First-principles data

Pd7Ge2Te (I4/mmm) / r²SCAN / plasma frequency ω_p: 4.82 eV / rms Fermi velocity ⟨v_F²⟩^(1/2): 6.91 ×10⁵ m/s / ρ·λ: 15.2 ×10⁻¹⁶ Ω m² / lowest plasma frequency ω_p: 3.93 eV / maximum plasma frequency: 5.21 eV / figure of merit ρλ along the optimal transport axis: 13.2 ×10⁻¹⁶ Ω m²
VRu2Pt (P4/mmm) / r²SCAN / plasma frequency ω_p: 5.81 eV / rms Fermi velocity ⟨v_F²⟩^(1/2): 4.77 ×10⁵ m/s / ρ·λ: 7.61 ×10⁻¹⁶ Ω m² / lowest plasma frequency ω_p: 5.22 eV / maximum plasma frequency: 6.09 eV / figure of merit ρλ along the optimal transport axis: 7.04 ×10⁻¹⁶ Ω m²
Mg3Rh4B2 (P2/m) / r²SCAN / plasma frequency ω_p: 3.88 eV / rms Fermi velocity ⟨v_F²⟩^(1/2): 5.06 ×10⁵ m/s / ρ·λ: 17.9 ×10⁻¹⁶ Ω m² / lowest plasma frequency ω_p: 3.62 eV / maximum plasma frequency: 4.13 eV / figure of merit ρλ along the optimal transport axis: 15.5 ×10⁻¹⁶ Ω m²
Ba5Ag2 (C2/c) / r²SCAN / plasma frequency ω_p: 1.45 eV / rms Fermi velocity ⟨v_F²⟩^(1/2): 1.94 ×10⁵ m/s / lowest plasma frequency ω_p: 1.24 eV / maximum plasma frequency: 1.69 eV
La6Pd13Cd4 (Im-3m) / r²SCAN / plasma frequency ω_p: 2.65 eV / rms Fermi velocity ⟨v_F²⟩^(1/2): 4.30 ×10⁵ m/s / ρ·λ: 31.0 ×10⁻¹⁶ Ω m²
Hf2TaSn (P4/mmm) / r²SCAN / plasma frequency ω_p: 3.92 eV / rms Fermi velocity ⟨v_F²⟩^(1/2): 4.69 ×10⁵ m/s / ρ·λ: 15.5 ×10⁻¹⁶ Ω m²
Ti3Se2 (I4/mmm) / r²SCAN+rVV10 / plasma frequency ω_p: 2.96 eV / rms Fermi velocity ⟨v_F²⟩^(1/2): 4.02 ×10⁵ m/s / ρ·λ: 23.4 ×10⁻¹⁶ Ω m² / lowest plasma frequency ω_p: 0.75 eV / maximum plasma frequency: 3.59 eV / figure of merit ρλ along the optimal transport axis: 15.9 ×10⁻¹⁶ Ω m²
Hf2BN (Cmcm) / r²SCAN / plasma frequency ω_p: 4.28 eV / rms Fermi velocity ⟨v_F²⟩^(1/2): 6.15 ×10⁵ m/s / ρ·λ: 17.5 ×10⁻¹⁶ Ω m² / lowest plasma frequency ω_p: 3.78 eV / maximum plasma frequency: 4.79 eV / figure of merit ρλ along the optimal transport axis: 15.1 ×10⁻¹⁶ Ω m²
CoNi2Zn4 (I4/mmm) / r²SCAN / plasma frequency ω_p: 3.77 eV / rms Fermi velocity ⟨v_F²⟩^(1/2): 4.49 ×10⁵ m/s / ρ·λ: 16.7 ×10⁻¹⁶ Ω m² / lowest plasma frequency ω_p: 3.23 eV / maximum plasma frequency: 4.67 eV / figure of merit ρλ along the optimal transport axis: 10.9 ×10⁻¹⁶ Ω m²
Ba2Au5Si2 (P4/mmm) / r²SCAN / plasma frequency ω_p: 3.85 eV / rms Fermi velocity ⟨v_F²⟩^(1/2): 6.99 ×10⁵ m/s / ρ·λ: 25.2 ×10⁻¹⁶ Ω m² / lowest plasma frequency ω_p: 2.57 eV / maximum plasma frequency: 4.35 eV / figure of merit ρλ along the optimal transport axis: 20.7 ×10⁻¹⁶ Ω m²
Ba2Zn4Sn3Ge (P-4m2) / r²SCAN / plasma frequency ω_p: 4.64 eV / rms Fermi velocity ⟨v_F²⟩^(1/2): 8.98 ×10⁵ m/s / ρ·λ: 22.9 ×10⁻¹⁶ Ω m² / lowest plasma frequency ω_p: 2.28 eV / maximum plasma frequency: 5.45 eV / figure of merit ρλ along the optimal transport axis: 17.4 ×10⁻¹⁶ Ω m²
V3Mo2Pd (P4/mmm) / r²SCAN / plasma frequency ω_p: 3.41 eV / rms Fermi velocity ⟨v_F²⟩^(1/2): 3.03 ×10⁵ m/s / ρ·λ: 14.8 ×10⁻¹⁶ Ω m² / lowest plasma frequency ω_p: 2.42 eV / maximum plasma frequency: 3.82 eV / figure of merit ρλ along the optimal transport axis: 11.6 ×10⁻¹⁶ Ω m²
CaPd2Zn2 (I4/mmm) / r²SCAN / plasma frequency ω_p: 4.85 eV / rms Fermi velocity ⟨v_F²⟩^(1/2): 6.43 ×10⁵ m/s / ρ·λ: 15.5 ×10⁻¹⁶ Ω m² / lowest plasma frequency ω_p: 4.62 eV / maximum plasma frequency: 5.29 eV / figure of merit ρλ along the optimal transport axis: 13.2 ×10⁻¹⁶ Ω m²
Sc6CuSn2 (P-62m) / r²SCAN / plasma frequency ω_p: 2.89 eV / rms Fermi velocity ⟨v_F²⟩^(1/2): 3.35 ×10⁵ m/s / ρ·λ: 20.9 ×10⁻¹⁶ Ω m² / lowest plasma frequency ω_p: 1.44 eV / maximum plasma frequency: 4.57 eV / figure of merit ρλ along the optimal transport axis: 8.68 ×10⁻¹⁶ Ω m²
GdYAgIn (F-43m) / r²SCAN / plasma frequency ω_p: 2.01 eV / rms Fermi velocity ⟨v_F²⟩^(1/2): 2.84 ×10⁵ m/s / ρ·λ: 40.0 ×10⁻¹⁶ Ω m²
WNi2Pt (Pnma) / r²SCAN / plasma frequency ω_p: 3.49 eV / rms Fermi velocity ⟨v_F²⟩^(1/2): 3.24 ×10⁵ m/s / ρ·λ: 14.4 ×10⁻¹⁶ Ω m² / lowest plasma frequency ω_p: 2.27 eV / maximum plasma frequency: 4.75 eV / figure of merit ρλ along the optimal transport axis: 7.89 ×10⁻¹⁶ Ω m²
DyOsB2 (Pnma) / r²SCAN / plasma frequency ω_p: 1.93 eV / rms Fermi velocity ⟨v_F²⟩^(1/2): 2.22 ×10⁵ m/s / ρ·λ: 31.8 ×10⁻¹⁶ Ω m² / lowest plasma frequency ω_p: 1.70 eV / maximum plasma frequency: 2.14 eV / figure of merit ρλ along the optimal transport axis: 27.0 ×10⁻¹⁶ Ω m²
Sr2CaAg6 (P6/mmm) / r²SCAN / plasma frequency ω_p: 5.19 eV / rms Fermi velocity ⟨v_F²⟩^(1/2): 8.68 ×10⁵ m/s / ρ·λ: 16.4 ×10⁻¹⁶ Ω m² / lowest plasma frequency ω_p: 4.22 eV / maximum plasma frequency: 5.61 eV / figure of merit ρλ along the optimal transport axis: 14.3 ×10⁻¹⁶ Ω m²
La5InSi2 (I4/mcm) / r²SCAN / plasma frequency ω_p: 1.63 eV / rms Fermi velocity ⟨v_F²⟩^(1/2): 1.91 ×10⁵ m/s / ρ·λ: 39.9 ×10⁻¹⁶ Ω m² / lowest plasma frequency ω_p: 1.52 eV / maximum plasma frequency: 1.68 eV / figure of merit ρλ along the optimal transport axis: 37.2 ×10⁻¹⁶ Ω m²
Cr2MnCo (F-43m) / r²SCAN / plasma frequency ω_p: 2.00 eV / rms Fermi velocity ⟨v_F²⟩^(1/2): 1.56 ×10⁵ m/s / ρ·λ: 26.8 ×10⁻¹⁶ Ω m² / transport spin polarisation: 0.0 %
V6Mo5Cr (Cmmm) / r²SCAN / plasma frequency ω_p: 4.63 eV / rms Fermi velocity ⟨v_F²⟩^(1/2): 4.36 ×10⁵ m/s / ρ·λ: 11.0 ×10⁻¹⁶ Ω m² / lowest plasma frequency ω_p: 4.25 eV / maximum plasma frequency: 5.16 eV / figure of merit ρλ along the optimal transport axis: 9.24 ×10⁻¹⁶ Ω m²
Pd2RhTe2 (Ibam) / r²SCAN / plasma frequency ω_p: 3.64 eV / rms Fermi velocity ⟨v_F²⟩^(1/2): 5.48 ×10⁵ m/s / ρ·λ: 21.8 ×10⁻¹⁶ Ω m² / lowest plasma frequency ω_p: 3.26 eV / maximum plasma frequency: 3.84 eV / figure of merit ρλ along the optimal transport axis: 17.9 ×10⁻¹⁶ Ω m²
Ti4Cu2In5 (P2/m) / r²SCAN / plasma frequency ω_p: 2.13 eV / rms Fermi velocity ⟨v_F²⟩^(1/2): 2.81 ×10⁵ m/s / ρ·λ: 31.9 ×10⁻¹⁶ Ω m² / lowest plasma frequency ω_p: 1.48 eV / maximum plasma frequency: 2.84 eV / figure of merit ρλ along the optimal transport axis: 19.8 ×10⁻¹⁶ Ω m²
Tb3Al (Pm-3m) / r²SCAN / plasma frequency ω_p: 3.74 eV / rms Fermi velocity ⟨v_F²⟩^(1/2): 3.86 ×10⁵ m/s / ρ·λ: 14.1 ×10⁻¹⁶ Ω m² / transport spin polarisation: 0.0 %
Ti3Rh4Zn (P4/mmm) / r²SCAN / plasma frequency ω_p: 3.95 eV / rms Fermi velocity ⟨v_F²⟩^(1/2): 3.18 ×10⁵ m/s / ρ·λ: 10.5 ×10⁻¹⁶ Ω m² / lowest plasma frequency ω_p: 2.43 eV / maximum plasma frequency: 4.53 eV / figure of merit ρλ along the optimal transport axis: 8.13 ×10⁻¹⁶ Ω m²
Sr3Cu2Zn4 (C2/m) / r²SCAN / plasma frequency ω_p: 3.82 eV / rms Fermi velocity ⟨v_F²⟩^(1/2): 4.47 ×10⁵ m/s / ρ·λ: 17.6 ×10⁻¹⁶ Ω m² / lowest plasma frequency ω_p: 2.61 eV / maximum plasma frequency: 4.92 eV / figure of merit ρλ along the optimal transport axis: 11.6 ×10⁻¹⁶ Ω m²
Mg8RhIr2 (Immm) / r²SCAN / plasma frequency ω_p: 4.38 eV / rms Fermi velocity ⟨v_F²⟩^(1/2): 5.77 ×10⁵ m/s / ρ·λ: 15.7 ×10⁻¹⁶ Ω m² / lowest plasma frequency ω_p: 3.35 eV / maximum plasma frequency: 5.08 eV / figure of merit ρλ along the optimal transport axis: 12.5 ×10⁻¹⁶ Ω m²
Cr3PdN (P-4m2) / r²SCAN / plasma frequency ω_p: 2.11 eV / rms Fermi velocity ⟨v_F²⟩^(1/2): 1.86 ×10⁵ m/s / ρ·λ: 22.4 ×10⁻¹⁶ Ω m² / lowest plasma frequency ω_p: 1.49 eV / maximum plasma frequency: 2.37 eV / figure of merit ρλ along the optimal transport axis: 18.9 ×10⁻¹⁶ Ω m²
YMg2Al2 (I4/mmm) / r²SCAN / plasma frequency ω_p: 4.40 eV / rms Fermi velocity ⟨v_F²⟩^(1/2): 7.29 ×10⁵ m/s / ρ·λ: 19.7 ×10⁻¹⁶ Ω m² / lowest plasma frequency ω_p: 4.36 eV / maximum plasma frequency: 4.42 eV / figure of merit ρλ along the optimal transport axis: 18.9 ×10⁻¹⁶ Ω m²
Zr6RuSi2 (P-62m) / r²SCAN / plasma frequency ω_p: 3.15 eV / rms Fermi velocity ⟨v_F²⟩^(1/2): 2.55 ×10⁵ m/s / ρ·λ: 13.7 ×10⁻¹⁶ Ω m² / lowest plasma frequency ω_p: 2.62 eV / maximum plasma frequency: 4.01 eV / figure of merit ρλ along the optimal transport axis: 9.00 ×10⁻¹⁶ Ω m²
Sr8Ag2Au (C2/m) / r²SCAN / plasma frequency ω_p: 2.42 eV / rms Fermi velocity ⟨v_F²⟩^(1/2): 3.39 ×10⁵ m/s / ρ·λ: 30.4 ×10⁻¹⁶ Ω m² / lowest plasma frequency ω_p: 2.03 eV / maximum plasma frequency: 2.81 eV / figure of merit ρλ along the optimal transport axis: 23.3 ×10⁻¹⁶ Ω m²
LaMgNi2 (Pnma) / r²SCAN / plasma frequency ω_p: 2.55 eV / rms Fermi velocity ⟨v_F²⟩^(1/2): 2.68 ×10⁵ m/s / ρ·λ: 22.6 ×10⁻¹⁶ Ω m² / lowest plasma frequency ω_p: 2.48 eV / maximum plasma frequency: 2.67 eV / figure of merit ρλ along the optimal transport axis: 20.0 ×10⁻¹⁶ Ω m²